B1 zirconium monocarbide, dilute-limit Sn incorporation by r²SCAN (remark: it replaces Zr; with a chemical potential of -2.01 eV for the replaced atom) → enthalpy of solution from the pure element 3.92 eV
B1 hafnium mononitride, dilute-limit Si incorporation by r²SCAN (remark: it replaces N; with a chemical potential of -3.23 eV for the replaced atom) → enthalpy of solution from the pure element 2.62 eV
YB12 [Fm-3m], dilute Cu solute by r²SCAN (remark: it replaces Y; with a chemical potential of -3.45 eV for the replaced atom) → enthalpy of solution from the pure element 2.71 eV
GaAu3Ca [Pa-3], dilute-limit Ta incorporation by r²SCAN (remark: it replaces Ga; with a chemical potential of -0.59 eV for the replaced atom) → enthalpy of solution from the pure element 0.98 eV
PdScGe [P-62m], dilute-limit Ca incorporation by r²SCAN (remark: it replaces Sc; with a chemical potential of -2.09 eV for the replaced atom) → enthalpy of solution from the pure element -1.21 eV
CsCl-type ruthenium monosilicide [Pm-3m], dilute-limit Sb incorporation by r²SCAN (remark: it replaces Si; with a chemical potential of -1.3 eV for the replaced atom) → enthalpy of solution from the pure element 1.74 eV
A15-type V3Ge, dilute-limit P incorporation by r²SCAN (remark: it replaces Ge; with a chemical potential of -1.46 eV for the replaced atom) → enthalpy of solution from the pure element -2.78 eV
half-Heusler ZnNiSb, dilute-limit Si incorporation by r²SCAN (remark: it replaces Zn; with a chemical potential of -0.22 eV for the replaced atom) → enthalpy of solution from the pure element -0.08 eV